{"formula": "PtRb2S2", "sg": "#71", "xc": "r2SCAN+rVV10", "theoretical smallest direct gap [eV]": 2.15, "theoretical band gap including spin-orbit coupling [eV]": 1.50}
{"formula": "Cs3SmU2S6", "sg": "C2/m", "xc": "HSE06", "remark": "4f levels left out", "theoretical smallest direct gap [eV]": 0.55}
{"formula": "Be2F8MoRb", "sg": "#148", "xc": "HSE06", "theoretical smallest direct gap [eV]": 5.36}
{"formula": "LiPaS4Y", "sg": "#74", "xc": "r2SCAN+rVV10", "theoretical smallest direct gap [eV]": 0.32, "theoretical band gap including spin-orbit coupling [eV]": 0.15}